## clathrate-I Si
r2SCAN results
one-dimensional r.m.s. amplitude of vibration of silicon atoms at 0 K: 0.049 Å

## ScYBa<sub>2</sub>S<sub>5</sub> (Cmc2<sub>1</sub>)
r²SCAN+rVV10 results
one-dimensional r.m.s. amplitude of vibration of barium atoms at 0 K: 0.039 Å
one-dimensional r.m.s. amplitude of vibration of yttrium atoms at 0 K: 0.040 Å
one-dimensional r.m.s. amplitude of vibration of scandium atoms at 0 K: 0.048 Å
one-dimensional r.m.s. amplitude of vibration of sulfur atoms at 0 K: 0.053 Å

## ReLa<sub>2</sub>O<sub>5</sub> (I4/m)
r2SCAN results
one-dimensional r.m.s. amplitude of vibration of lanthanum atoms at 0 K: 0.033 Å
one-dimensional r.m.s. amplitude of vibration of rhenium atoms at 0 K: 0.026 Å
one-dimensional r.m.s. amplitude of vibration of oxygen atoms at 0 K: 0.057 Å

## Sr<sub>3</sub>B<sub>2</sub>O<sub>6</sub> (R-3c)
r2SCAN results
one-dimensional r.m.s. amplitude of vibration of strontium atoms at 0 K: 0.041 Å
one-dimensional r.m.s. amplitude of vibration of boron atoms at 0 K: 0.055 Å
one-dimensional r.m.s. amplitude of vibration of oxygen atoms at 0 K: 0.062 Å